DFT results

According to MACE-MPA-0 (machine-learned potential), CaPtPdIn (space group #216) has a lowest Γ-point phonon frequency excluding acoustic modes (imaginary reported as negative) of 65.35 cm-1.